Ba₂AlAsSe₅ in Pnma
functional: r²SCAN+rVV10 shifted to the HSE06 gap
refractive index along the a axis at 589 nm: 2.57
refractive index along the b axis at 589 nm: 2.66
refractive index n in the crystallographic c direction at λ = 589 nm: 2.63

cesium osmium chloride Cs₂OsCl₆ in Fm3̄m, neutral Cl vacancy (V_Cl), pure-element reservoirs, 36-atom supercell
functional: PET-OMat-S (machine-learned potential)
defect formation energy: 2.42 eV

Co₂CuAg₃Al₄ intermetallic in Amm2
functional: PBEsol+DMFT
highest long-lived on-site d-electron moment in the paramagnetic (PM) phase: 1.672 μB
maximum short-time (τ = 0) d-shell moment: 1.869 μB

LiBePO4 in R3
functional: r2SCAN
calculated density: 2.71 g/cc
energy above the convex hull of competing phases: -32 meV atom⁻¹
cohesive energy: 5.58 eV per atom

ZnGeSe₂ in P3m1
functional: r²SCAN+rVV10 and r²SCAN
frequency of the most intense IR-active phonon: 149 cm^-1
IIR of the strongest band: 715 km/mol
sum of IR intensities: 1309 km/mol
ωLO,max: 245 cm^-1

TaMnPd₂ intermetallic in I4/mmm
functional: LDA
remark: not the ground state
magnetic moment per atom: 0.60 μB/atom

Ba₂GeTe₂Se₂ in P2₁/m, evaluated at temperature T = 600 K
functional: r²SCAN+rVV10
50% quantile of the κL-weighted phonon frequency distribution for a 100 nm grain size: 28 cm^-1
90% quantile of the κL-weighted phonon frequency distribution for a 100 nm grain size: 86 cm^-1

scandium yttrium nitride Sc₃YN₂ in P6₃/mmc, under 2 GPa
functional: PBEsol
density of states within about 0.4 eV of the Fermi energy: 0.693 states/eV per atom

Sc₄CuAu₂Ga intermetallic in R3̄m
functional: r2SCAN
average volume of scandium atoms by Bader partitioning: 11.4 Å³
average volume of copper atoms by Bader partitioning: 21.4 Å³
average volume of gold atoms by Bader partitioning: 29.6 Å³
average volume of gallium atoms by Bader partitioning: 23.7 Å³

Mg5VO6 in C2/m
functional: PBEsol+DMFT
highest long-lived on-site d-electron moment in the paramagnetic (PM) phase: 2.922 μB
maximum short-time (τ = 0) d-shell moment: 2.993 μB

Pd₂Pb intermetallic in P6₃/mmc
functional: PBEsol
B0: 142 GPa

VNbMo2O10 in P4mm, neutral C interstitial, 28-atom cell
functional: rMS-RPBEl
density of states within about 0.4 eV of the Fermi energy: 0.207 states/eV per atom
spin polarisation near the Fermi level: -21.62 %
cell spin magnetic moment: 0.532 μB
largest single-site spin moment (m_max): 0.845 μB

iron aluminum silicide Fe₂Al₃Si in Fd3̄m
functional: r2SCAN
magnetic moment per atom: 0.00 μB/atom

cesium uranium fluoride Cs₃UF₆ in C2/m
functional: r²SCAN+U
abs(m_spin) on U (SOC): 2.38 μB
net μ_spin (SOC): 2.90 μB per formula unit

Ga₃Al₂P₃S₃ in Pmm2, (010) surface, terminated by S over Al, from the bulk band edges
functional: r2SCAN
valence band maximum below the vacuum level: 6.69 eV

calcium copper zinc germanide Ca₂Cu₃ZnGe₄ in P4̄m2
functional: r2SCAN
spectral position of the reflectivity minimum: 520 nm
reflectance at the dip: 38 %

C₂HgN₂ in I4̄2d, under 1.5 GPa
functional: HSE06+D3(BJ)
theoretical min. direct gap: 6.238 eV

Ba2(O2)F6 in P-1
functional: HSE06
high-frequency dielectric constant ε∞: 3.11
index of refraction (n): 1.76
birefringence Δn: 0.766
reflectivity below the band gap: 0.077
electronic polarizability: 17.0 Å³ per formula unit

yttrium scandium niobium nitride YScNbN₃ in P3m1
functional: r2SCAN
B0: 230 GPa

lanthanum yttrium oxide LaYO₃ in Imma, mobile electrons
functional: r²SCAN+SOC
thermoelectric power at 300 K and a carrier density of 1e+18 cm⁻³: -507 μV K⁻¹
thermoelectric power at 300 K and a carrier density of 1e+19 cm⁻³: -312 μV K⁻¹
thermoelectric power at 300 K and a carrier density of 1e+20 cm⁻³: -138 μV K⁻¹
thermoelectric power at 300 K and a carrier density of 1e+21 cm⁻³: -43 μV K⁻¹

bismuth gallium oxide Bi₆GaO₁₂ in R3̄
functional: r2SCAN
Bi 6s projected DOS at the Fermi level (states/eV per Bi atom): 0.38
Bi 6p projected DOS at the Fermi level (states/eV per Bi atom): 0.077
Ga 4s projected DOS at the Fermi level (states/eV per Ga atom): 0.003
Ga 4p projected DOS at the Fermi level (states/eV per Ga atom): 0.023
O 2p projected DOS at the Fermi level (states/eV per O atom): 0.63

Cs₃GaGe₂O₇ in C2/c
functional: r2SCAN
m*_DOS (electrons): 0.44 m_e
effective density of states in the conduction band at 300 K: 7.2e+18 per cm³
energy distance from the lowest conduction band to the next: 1.76 eV
hole effective mass: 16 m_e
mh* (DOS): 15 m_e
effective density of states in the valence band at 300 K: 1.4e+21 per cm³

CsTlGeBr4 in I4mm
functional: r²SCAN+rVV10
Vzz at the Ge nucleus: -0.59 ×10²¹ V/m²
EFG asymmetry (Ge): 0.00
abs(CQ) for Ge: 2.78 MHz
highest nuclear quadrupole resonance frequency of germanium: 0.463 MHz

calcium tantalum oxide Ca₄Ta₆O₁₉ in I23
functional: r2SCAN
low-frequency dielectric constant: 36.9

CsMgBi intermetallic in P4/nmm, (100) surface, thickness t = 5.0 Å
functional: TM
valence band maximum below the vacuum level: 2.55 eV

CrSbO₄ in I4̄m2
functional: r²SCAN+U
G: 79.6 GPa
E: 206 GPa
Poisson's ratio: 0.29
calculated density: 5.45 g/cc
K: 162 GPa
universal anisotropy: 1.4

Mg₁₄ZrZn intermetallic in P6̄m2
functional: r2SCAN
minimum Mg–Zn interatomic distance: 3.03 angstrom
nearest-neighbour Mg–Mg distance: 3.07 angstrom
minimum Mg–Zr interatomic distance: 3.12 angstrom

hexagonal Rb3Sb in P63/mmc, 121Sb Mössbauer spectrum
functional: r²SCAN+rVV10
Sb IS vs. InSb: 0.76 mm/s
eQV_zz(Sb): -1.36 mm/s
Vzz at the Sb nucleus: 3.09 ×10²¹ V/m²
EFG asymmetry (Sb): 0.00

Ta5Mn4Co in P4/mmm, at 16 GPa
functional: r2SCAN
cell volume per atom: 13.4 Å³/atom

Cs₂AuHI₆ in I4/mmm
functional: r²SCAN+rVV10 shifted to the HSE06 gap
ordinary-ray index of refraction at a wavelength of 589 nm: 3.30
refractive index n in the crystallographic c direction at λ = 589 nm: 2.32

Mo₂RhNi intermetallic in Pmmn
functional: PBEsol
density of states within about 0.4 eV of the Fermi energy: 0.726 states/eV per atom

Zn2Fe3CrO8 in R-3m
functional: r²SCAN+U
E above hull: 0.0 meV atom⁻¹
calculated density: 5.33 g/cc